| Crystal | Symmetry | System | Method | Remark | Total magnetic moment per atom [μ_B/atom] |
|---|---|---|---|---|---|
| bilayer lanthanum nickelate | Cmcm | - | r²SCAN+U | - | 0.25 |
| Na2H | Ibam | - | r²SCAN+rVV10 | - | 0.00 |
| V5W2Fe | I4/mmm | - | r²SCAN | - | 0.00 |
| MgPt3O6 | Cmmm | - | r²SCAN | - | 0.00 |
| Th(CN2)2 | Fddd | - | r²SCAN | - | 0.00 |
| CoNiIr4 | Cmc2_1 | - | r²SCAN | - | 0.00 |
| MoCo10B3 | Fm-3m | - | r²SCAN | - | 0.78 |
| DyFe2Al | P-3m1 | - | r²SCAN | 4f moments left out | 1.08 |
| Pt5SnP | P4/mmm | - | r²SCAN | - | 0.00 |
| ScCrV2O6 | P1 | - | r²SCAN+U | - | 0.00 |
| WSb2O6 | P2_1 | - | r²SCANh | - | 0.00 |
| BaMn(SeO4)2 | R-3 | - | r²SCAN+U | - | 0.42 |
| Pt3Ni3Cd2 | Pmmm | - | r²SCAN | - | 0.32 |
| AcSbSe3 | P2_1/c | - | r²SCANh | - | 0.00 |
| Mn3Co4Sb | I4/mmm | - | r²SCAN | - | 1.75 |
| Co2Pd6B | Fm-3m | - | r²SCAN | - | 0.00 |
| ScTiCu4Sn2 | P4/mmm | - | r²SCAN | - | 0.00 |
| V2Ni10AsP | I4/mmm | - | LDA | - | 0.10 |
| Ba4U3O10 | C2 | - | r²SCAN+U | - | 0.35 |
| Eu5Ta4O15 | P-3m1 | - | r²SCAN | - | 0.29 |
| Sr10Mg4FeMo5O30 | P-1 | - | r²SCAN+U | - | 0.00 |
| AgIn(CO3)2 | R-3 | - | r²SCAN+rVV10 | - | 0.00 |
| HfTaWB2 | Amm2 | - | r²SCAN | - | 0.00 |
| BaCoN | Pnma | - | r²SCAN | - | 0.60 |
| Sr2RuCuO6 | I4/m | - | r²SCAN | doubtful: it relaxed to a cell whose proportions differ from the given one's by over 8% | 0.40 |
| MnRh2SeO8 | P2/m | in the MnRh2TeO8 lattice | OFR2 | - | 0.16 |
| LiCa2CuNi6O16 | P1 | - | r²SCAN+U | the magnetic order is undecided | 0.04 |
| VNi4Al5 | P4/mmm | - | r²SCAN | - | 0.00 |
| MnNi2 | C2/m | - | r²SCAN | - | 0.00 |
| ScZn2 | P6/mmm | - | r²SCAN | - | 0.00 |
| MoPt2-type VNi2 | - | - | r²SCAN | - | 0.00 |
| potassium dithioferrate | C2/m | - | r²SCAN | - | 0.00 |